First-principles data

crystal & space group & functional & remark & result \\
\hline
Ti5In & Cmmm & r2SCAN meta-GGA & - & unit cell volume 216.2 Å³; number of atoms in the cell 12; volume per atom 18.02 Å³ \\
Se3Te & R-3c, #167 & optB88-vdW & - & unit cell volume (hexagonal axes) 620.7 Å³; number of formula units Z 6 \\
Na2MoO4 & Fddd & r2SCAN meta-GGA & - & unit cell volume 835.5 Å³; number of formula units Z 8 \\
rhombohedral AlBiO3 & R3c, #161 & r2SCAN meta-GGA & - & unit cell volume (hexagonal axes, Z = 6) 333.9 Å³; volume per atom 11.13 Å³ \\
Zn4TeSe3 & I-42m & r²SCAN+rVV10 & - & unit cell volume 380.5 Å³; number of formula units Z 2 \\
Pb2ZrHfO6 & Amm2 & DFT (PBE) & - & unit cell volume 295.6 Å³; number of formula units Z 2 \\
Rb2AgNbS4 & Fddd & r2SCAN meta-GGA & - & unit cell volume (64 atoms) 1932 Å³; volume per atom 30.19 Å³ \\
BiP3Se2Te4 & Imm2, #44 & PET-OMAD-S (machine-learned potential) & - & unit cell volume (Z = 2) 485.5 Å³; volume per atom 24.28 Å³ \\
Ca2Pd4Ge3 & Cmce & r2SCAN meta-GGA & - & unit cell volume (36 atoms) 647.3 Å³ \\
PdPtNi2 intermetallic & R-3m, #166 & PET-OMat-S (machine-learned potential) & - & unit cell volume (hexagonal axes) 160.4 Å³; number of atoms in the cell 12; volume per atom 13.37 Å³ \\
L21 GeRu2Ti & - & r2SCAN meta-GGA & - & unit cell volume 220.3 Å³; number of atoms in the cell 16 \\
Ba6RhAu3 intermetallic & P2_1/c, #14 & r2SCAN meta-GGA & - & unit cell volume 793.6 Å³; number of atoms in the cell 20; volume per atom 39.68 Å³ \\
CuO4Sr & P-1, #2 & r²SCAN+U+rVV10 & - & unit cell volume 155.5 Å³; number of formula units Z 2 \\
CN2Na2 & C2/m, #12 & r2SCAN meta-GGA & - & unit cell volume 127.8 Å³; number of formula units Z 2; volume per atom 12.78 Å³ \\
Pa2Re intermetallic & P6/mmm, #191 & DFT (PBE) & - & unit cell volume 60.60 Å³; number of formula units Z 1; volume per atom 20.20 Å³ \\
Ca2Ni2Ge2N & C2/m & r2SCAN meta-GGA & - & unit cell volume (14 atoms) 229.5 Å³ \\
cerium palladium antimonide CePdSb & P6_3/mmc, #194 & r2SCAN meta-GGA & - & unit cell volume 149.2 Å³; number of formula units Z 2 \\
C2GaSeTi4 & P-6m2, #187 & r2SCAN meta-GGA & - & unit cell volume 108.3 Å³; number of formula units Z 1 \\
calcium cadmium zinc oxide Ca2Cd3ZnO6 & C2, #5 & r2SCAN meta-GGA & - & unit cell volume (24 atoms) 465.0 Å³ \\
sodium thallium bismuth bromide Na2TlBiBr6 & R3, #146 & r²SCAN+rVV10 & - & unit cell volume (hexagonal axes) 987.3 Å³; number of atoms in the cell 30 \\
strontium yttrium niobium oxide Sr2YNbO6 & I4mm, #107 & r2SCAN meta-GGA & - & unit cell volume (20 atoms) 292.6 Å³ \\
V2AlC MAX phase & P63/mmc & DFT (PBEsol) & - & unit cell volume (Z = 2) 93.65 Å³; volume per atom 11.71 Å³ \\
PdCo2 & Immm & vdW-DF2 & doubtful: it relaxed to a cell whose proportions differ from the given one's by over 8% & unit cell volume (6 atoms) 83.25 Å³; volume per atom 13.87 Å³ \\
vanadium molybdenum oxide V2MoO8 & Cm, #8 & DFT (PBEsol) & - & unit cell volume (Z = 2) 287.3 Å³; volume per atom 13.06 Å³ \\